DFT results

Formula & Symmetry & System & Theory & Result \\
\hline
triclinic C$_{20}$H$_{10}$F$_2$N$_2$O$_2$ & P$\bar{1}$, no. 2 & - & r²SCAN+rVV10 & mean atoms-in-molecules (AIM) basin volume for C 10.0 Å^3; mean atoms-in-molecules (AIM) basin volume for H 6.0 Å^3; mean atoms-in-molecules (AIM) basin volume for O 14.1 Å^3; mean atoms-in-molecules (AIM) basin volume for N 22.3 Å^3; mean atoms-in-molecules (AIM) basin volume for F 15.2 Å^3 \\
hexagonal Pt$_2$B & P6$_3$/mmc, no. 194 & scandium substitutional on platinum (Sc$_{Pt}$), on 1 of 16 sublattice sites & SOGGA & DOS near E$_F$ (about ±0.4 eV) 0.399 states/eV per atom \\